Computed values

Compound & Symmetry & Case & Method & Remark & Result \\
\hline
tetragonal ordered Cd$_{0.2}$Zn$_{0.8}$Se & I-4m2 & point defect Li$_{Cd}$ & r²SCAN with HSE06 band edges & further charges may be stable & number of unpaired electrons in the 0 charge state 1; number of unpaired electrons in the -1 charge state 0.00 \\
orthorhombic Cd$_{3}$Dy & Cmcm & - & r²SCAN & - & hyperbolic window width 0.00 eV; interband ε$_{2}$ averaged over 800–2500 nm 37 \\
rhombohedral IrK$_{2}$Nd$_{2}$O$_{7}$ & R-3c & absolute temperature 300 K & r²SCAN & - & a-axis phonon thermal conductivity κ$_{ph}$ 2.4 W m-1 K-1; lattice thermal conductivity along [010] 2.4 W m-1 K-1; lattice thermal conductivity κ$_{l}$ in the c direction 3.4 W m-1 K-1 \\
tetragonal Ir$_{2}$LaSbSn & P4/nmm & - & r²SCAN & - & intraband plasma frequency 3.59 eV; root mean square (RMS) electron velocity on the Fermi surface 4.68 ×10⁵ m/s; λ × ρ$_{0}$ 19.0 ×10⁻¹⁶ Ω m²; minimum plasma energy ħω_p 2.52 eV; largest principal value of ω$_{p}$ 4.01 eV; resistivity scaling figure of merit ρλ for the best axis 15.3 ×10⁻¹⁶ Ω m² \\
F-43m ZnS(111)A on P-3m1 Ge2Sb2Te5(0001), fit 2 & - & - & r²SCAN+rVV10 & - & separation work 0.325 J/m²; minimum atom–atom distance between film and substrate 3.07 Å; interface dipole potential step ΔV 0.225 eV \\
tetragonal Nb$_{2}$PtRuSn$_{2}$ & I-42d & absolute temperature 300 K & r²SCAN & - & median mean free path of heat-carrying phonons 100 nm; median group velocity v$_{g}$ of the heat carriers 2.5 km/s; κ-weighted median phonon relaxation time 35 ps \\
triclinic C$_{12}$H$_{14}$MnN$_{4}$O$_{14}$ & P-1 & - & r²SCAN+U+rVV10 & - & E_above_hull 381 meV/atom; calculated density 1.97 g/cm³ \\
orthorhombic CaMgOS & Pca2$_{1}$ & - & r²SCAN shifted to the HSE06 gap & - & refractive index along the a axis at 589 nm 1.99; n (E ∥ b, λ = 589 nm) 1.98; refractive index along the c axis at 589 nm 2.00 \\